DFT results

TiNb₃C₂P₂ [P3m1, trigonal] | DFT (r2SCAN) | unit cell volume (Z = 1): 107.0 Å³ | volume per atom: 13.37 Å³
6H-Ba₃FeRu₂O₉ | r²SCAN+U | unit-cell volume (30 atoms): 403.5 Å³
HfSnTe₂ [P4mm, tetragonal] | r²SCAN+rVV10 | cell volume (4 atoms): 105.2 Å³ | volume per atom: 26.29 Å³
V₃AlBi [P2₁/m, monoclinic] | r²SCAN+rVV10 | volume of the conventional unit cell: 744.8 Å³ | number of atoms in the cell: 40